- ZnIn$_2$SnP$_4$ in I$\bar{4}$, no. 82: r²SCANh (remark: without LO-TO splitting) top zone-centre optical mode 358 1/cm
- InTe-II: PET-OMAD-S (machine-learned potential) (remark: without LO-TO splitting) top zone-centre optical mode 88 1/cm
- KLiSi$_2$O$_5$ in P2$_1$, no. 4: r²SCAN (remark: without LO-TO splitting) top zone-centre optical mode 1099 1/cm
- Li$_5$V$_2$N$_5$ in C2/m, no. 12: r²SCAN (remark: has imaginary modes; without LO-TO splitting) top zone-centre optical mode 972 1/cm
- Ta$_5$Mo$_3$ in P4/mmm, no. 123: PBEsol (remark: without LO-TO splitting) top zone-centre optical mode 235 1/cm
- AgCdGaTe$_3$ in Cm, no. 8: r²SCAN+rVV10 (remark: without LO-TO splitting) top zone-centre optical mode 221 1/cm
- InAl$_4$NAs$_4$ in Imm2, no. 44: SevenNet-0 (machine-learned potential) (remark: without LO-TO splitting) top zone-centre optical mode 553 1/cm
- W2Mn3Au in P63/mmc: PBEsol (remark: without LO-TO splitting) top zone-centre optical mode 350 1/cm
- NbCo$_3$Al$_2$ in P4/mmm, no. 123: SevenNet-0 (machine-learned potential) (remark: without LO-TO splitting) top zone-centre optical mode 346 1/cm
- CsSmGeS$_4$ in P2$_1$2$_1$2$_1$, no. 19: r²SCAN+rVV10 (remark: without LO-TO splitting) top zone-centre optical mode 425 1/cm
- Gd$_2$Au$_2$In in P4/mbm, no. 127: MACE-MPA-0 (machine-learned potential) (remark: without LO-TO splitting) top zone-centre optical mode 131 1/cm
- In2WBr6 in Fm-3m: MACE-MPA-0 (machine-learned potential) (remark: without LO-TO splitting) top zone-centre optical mode 198 1/cm